First-principles data

rigid-ion Morse (force field) run on SnGeSi₂O₈ (No. 143) finished: unit-cell volume = 229.6 Å³, number of formula units Z = 1
DFT-PBEsol run on lithium tetrafluoroborate (LiBF₄) (No. 63) finished: unit-cell volume = 264.1 Å³, number of formula units Z = 4
DFT-PBE run on PdNiSn₈ (No. 21) finished: unit-cell volume = 495.3 Å³, number of formula units Z = 2, volume per atom = 24.76 Å³
PET-OMAD-S (machine-learned potential) run on In₃GaScAlN₆ (No. 8) finished: unit-cell volume = 328.3 Å³, number of atoms in the cell = 24
r2SCAN+D3(BJ) run on InGa₂Se₃ (No. 12) finished: unit-cell volume (24 atoms) = 630.1 Å³
r2SCAN+rVV10 run on Li₂Tl₂SnTe₄ (No. 42) finished: unit-cell volume (Z = 4) = 1085 Å³
DFT-PBEsol run on Ni₃SO₆ (No. 146) finished: unit-cell volume (hexagonal axes, Z = 3) = 271.4 Å³, volume per atom = 9.048 Å³
DFT (LDA) run on SiGe (C2/c) finished: unit-cell volume (16 atoms) = 337.6 Å³
HSE12 run on nickel (Ni) (No. 223) (remark: doubtful) finished: unit-cell volume (8 atoms) = 92.75 Å³
DFT-PBEsol run on Li₂TlGaSe₄ (No. 82) finished: unit-cell volume (16 atoms) = 397.7 Å³
r2SCAN+U run on NaMnFeO3 (P3m1) finished: unit-cell volume (Z = 1) = 65.34 Å³
DFT-r2SCAN run on Ni₈MnS₈ (No. 225) finished: unit-cell volume (68 atoms) = 1029 Å³